According to PBE, baddeleyite-type niobium oxynitride has a volume of the conventional unit cell (12 atoms) of 130.4 Å³ and a volume per atom of 10.87 Å³. According to PBE, YAl4N5 (R-3m) has a unit cell volume (hexagonal axes, Z = 3) of 292.8 Å³. At the vdW-DF2 level, vysotskite (palladium sulfide) shows a cell volume V of 312.6 Å³ and a number of formula units Z of 8. At the Stillinger-Weber (force field) level, Hg4ZnSeTe4 (I-4) shows a cell volume V of 628.6 Å³, a number of formula units Z of 2 and a volume per atom of 31.43 Å³. At the PBEsol level, NiAs-type PtSn (P63/mmc) shows a unit cell volume (4 atoms) of 80.12 Å³ and a volume per atom of 20.03 Å³. At the PET-OMat-S+D3(BJ) (machine-learned potential) level, GaAl5As6 (P3m1) shows a cell volume (Z = 1) of 273.7 Å³. According to r2SCAN+U, KCuO2 (P4/mbm) has a cell volume (8 atoms) of 111.5 Å³. At the HSEsol level, NaRbKSb (F-43m) shows a unit cell volume of 598.7 Å³ and a number of formula units Z of 4. At the r2SCAN level, Ba2Sr4Cr2Ge3WO18 (P-3m1) shows a volume of the conventional unit cell (30 atoms) of 353.1 Å³. According to r2SCAN+rVV10, LiPbIF2 (P4mm) has a unit-cell volume (5 atoms) of 106.6 Å³. According to r2SCAN, AgMgScF6 (Imma) has a unit-cell volume (Z = 4) of 578.2 Å³. According to r2SCAN, NaSi6N4 (Cc) has a cell volume V of 1196 Å³, a number of atoms in the cell of 88 and a volume per atom of 13.59 Å³.